Computed values

Crystal; Symmetry; Case; Theory; Remark; Result
perovskite NdVO3(100) surface; -; -; r2SCAN; -; surface energy σ 1.53 J m-2
InF (indium monofluoride); P4/nmm; conduction electrons; r²SCAN+SOC; The undoped crystal's own electrons and holes change the coefficient by 10 μV/K or more up to 10²⁰ per cm³ at 300 K, up to 10²¹ at 600 K and up to 10²¹ at 900 K, and the second set's often at heavier doping and lower temperature too. Those values hang on the overlap, and on giving electrons and holes the same relaxation time. r2SCAN can close a real gap. HSE06 gives these bands no gap; "Seebeck coefficient α for a doping density of 1e+18/cm³ at 900 K -21 uV/K; Seebeck coefficient α for a doping density of 1e+19/cm³ at 900 K -21 uV/K; Seebeck coefficient α for a doping density of 1e+20/cm³ at 900 K -22 uV/K; Seebeck coefficient α for a doping density of 1e+21/cm³ at 900 K -27 uV/K"
Ca5 P8; C2/m; hole transport; r²SCAN+SOC; -; "Seebeck coefficient α for a doping density of 1e+18/cm³ at room temperature 538 uV/K; Seebeck coefficient α for a doping density of 1e+19/cm³ at room temperature 342 uV/K; Seebeck coefficient α for a doping density of 1e+20/cm³ at room temperature 161 uV/K; Seebeck coefficient α for a doping density of 1e+21/cm³ at room temperature 48 uV/K"
ZnTe; F-43m; P on Te's site next to a vacancy of Zn; HSE06; "the host may rearrange around P_Te–v_Zn(+1); P_Te–v_Zn can rearrange into a lower defect"; "metastable (+/0) thermodynamic transition level above the valence band edge 0.68 eV; metastable (+/0) thermodynamic transition level below the conduction band edge 1.55 eV"
Mo1 O2 V1; Pc; -; r²SCAN+U; -; "m*_DOS (electrons) 1.2 mₑ; 300 K effective density of conduction-band states NC 3.3e+19 cm^-3; energy distance to the next-lowest conduction band with the same spin orientation 0.74 eV; mh 0.73 mₑ; valence band DOS mass 2.6 mₑ; effective density of states in the valence band at room temperature 1.1e+20 cm^-3"
Au1 Cu2 Se4 Si1; I-42m; -; r2SCAN; -; "CIELAB lightness 57; CIE 1976 a* coordinate -9; CIELAB b* (+ yellow, − blue) -1; CIELAB chroma 9"
Ir1 S8 Sn3; C2/m; at a temperature of 600 K; r²SCAN+rVV10; -; "phonon frequency at which cumulative κ_lat reaches 50% of the total 49 1/cm; phonon frequency at which cumulative κ_lat reaches 90% of the total 109 1/cm"
ordered Cs1.5K0.5OsO4; P-3m1; -; r2SCAN; -; "mn* parallel to the (001) plane 7.2 mₑ; electron effective mass me* along the c direction 4.4 mₑ"
HfPtGe; Pnma; -; r2SCAN; -; "real dielectric function ε1(633 nm) 9.8; ε″(633 nm) 23"
Nb2 Ni1 S4 Se2; C2/m; -; r²SCAN+rVV10; -; "vibrational Helmholtz energy A_vib at 50 K 42 meV/atom; vibrational Helmholtz energy A_vib at 100 K 39 meV/atom; vibrational Helmholtz energy A_vib at 200 K 25 meV/atom; vibrational Helmholtz energy A_vib at 298 K 1 meV/atom; vibrational Helmholtz energy A_vib at 600 K -113 meV/atom; vibrational Helmholtz energy A_vib at 1000 K -322 meV/atom"
Ga8 La3 Rh3; C2/m; -; r2SCAN; -; "interband contribution to ε2 at 0.5 eV 56; interband contribution to ε2 at 0.75 eV 41; interband contribution to ε2 at 1 eV 37; interband contribution to ε2 at 1.25 eV 33; interband contribution to ε2 at 1.5 eV 31; interband contribution to ε2 at 2 eV 22"
Ag3 Ba1 Zn2; Cmcm; -; r2SCAN; -; "Ba 5d projected DOS at the Fermi level (states/eV per Ba atom) 0.86; Ag 4d projected DOS at the Fermi level (states/eV per Ag atom) 0.037; Zn 3d projected DOS at the Fermi level (states/eV per Zn atom) 0.007"